monoclinic CoO4P (space group Cc, monoclinic) by r2SCAN+U+rVV10 -> magnetic moment per formula unit 0.00 μB
CsLiPuCl6 (space group P-31c) by r2SCAN+rVV10 -> magnetic moment 4.00 μB per formula unit
tetragonal AlB2Fe2 (space group P4/mbm, tetragonal) by r²SCAN -> total magnetic moment 2.99 μB per formula unit
trigonal AgCoCu2 (space group P3m1, trigonal) by r²SCAN (remark: another spin order may be lower) -> net moment 1.99 μB per formula unit